TiGe3O8 (Cmmm, orthorhombic), temperature: 300 by r²SCAN => lattice thermal conductivity κ_L in the c direction at room temperature from the phonon BTE with the r2SCAN functional 29.40 W/m-K
hcp Co (0001) surface (P63/mmc, hexagonal), Co-terminated, with Co beneath by r²SCAN => out-of-plane displacement of outer cobalt atoms (positive away from the slab centre) -0.02 angstrom
tetragonal TiGa3(001) on top of trigonal Sm2O2S(01-11) by r2SCAN+rVV10 => shortest film–substrate distance 1.93 angstrom, interface dipole (ID) 1.45 eV
LiH2OCl (Pmma) by HSE => computed E_g 6.81 eV
ScIrSi2 (Pnma) by r²SCAN => shear modulus G 102 GPa, tensile modulus 253 GPa, Poisson ratio (ν) 0.24, volumetric mass density 8.00 g/cm³, bulk modulus B 160 GPa, universal elastic anisotropy index 0.23
Zn2GeSiP4 (I-4, tetragonal), germanium-site antimony, at the chemical potential limit most favorable to the defect by r2SCAN with HSE06 band edges => defect formation energy with E_F halfway between the VBM and CBM 1.19 eV
MgMnRuGa (F-43m, cubic) by r²SCAN => max. atomic-sphere spin moment m_s 3.71 Bohr magnetons
LaYTe3 (011) surface (Cmcm, orthorhombic), Te-terminated, with Te and Te beneath, from the bulk band edges by HSE => surface electron affinity χ 5.00 eV
RbLiZnCl4 (P21/m) by r2SCAN with spin–orbit coupling => r2SCAN+SOC band gap 5.03 eV
6-MnP4 by r²SCAN => splitting of the top two valence bands 0.02 eV
SnC9Si2 (P-4m2) by r²SCAN => V/N 8.7 Å³/atom
Cu3SiO4 (I-42m) by r²SCAN => CIELAB lightness 30, a* 2
6H-PuAl3 by r²SCAN => closest Al–Al contact distance 2.79 angstrom, closest Pu–Al contact distance 3.00 angstrom
ZnFeSnO4 (Imma) by HSE => clamped-ion dielectric permittivity ε(∞) 3.92, index of refraction (n) 1.98, optical anisotropy Δn 0.058, electronic zero-frequency reflectivity R(0) 0.108, electronic polarizability α_e 9.69 Å³ per formula unit
Cs2GeCl5Br (I4mm, tetragonal), +0.8% uniaxial deformation along [110] by r²SCAN => V/N 31.7 Å³/atom
ScZrCo2 (P4/mmm) by r²SCAN => mean interband ε″ (800–2500 nm) 9.1
CaNiAs2 (Cmcm, orthorhombic) by r²SCAN => ΔH_f -0.77 eV/atom
Ce2Co2PbGeH2 (P4mm, tetragonal) by PBEsol+SOC => density of states N(E) averaged over approximately E_F ± 0.2 eV 1.865 states/eV per atom, maximum site-projected spin moment 0.272 Bohr magnetons, highest atom-resolved orbital moment m_L in absolute value 0.354 Bohr magnetons
AuSc4N3 (P63/mmc) by r²SCAN => σ_abs/V for a small spherical nanoparticle in water at λ = 400–700 nm 20 μm²/μm³, σ_abs/V for a small spherical nanoparticle in water at λ = 700–1350 nm 10 μm²/μm³
AgSmO2 (R-3m, rhombohedral) by MACE-MPA-0 (machine-learned potential) => ΔH_f -2.17 eV/atom
Sc3InN4 (Pmmm, orthorhombic), (010) plane strained biaxially by +1.2% by HSE12 => computed E_g 2.10 eV
Y5ScCu6 (Immm, orthorhombic) by r²SCAN => ΔH_f -0.22 eV/atom
Nb4SnC2Se (P-6m2, hexagonal) by r²SCAN => V/N 15.4 Å³/atom
a-S0.33Sb0.31Se0.25Ge0.11 by r2SCAN+rVV10 (remark: a learned potential made the glass; this method failed its lab check; its conductivities tend to be low) => harmonic (Allen-Feldman) thermal conductivity at 100 K 0.145 W/m-K, harmonic (Allen-Feldman) thermal conductivity at 150 K 0.156 W/m-K, harmonic (Allen-Feldman) thermal conductivity at 200 K 0.161 W/m-K, harmonic (Allen-Feldman) thermal conductivity at 250 K 0.164 W/m-K, harmonic (Allen-Feldman) thermal conductivity at 400 K 0.167 W/m-K, harmonic (Allen-Feldman) thermal conductivity at 500 K 0.168 W/m-K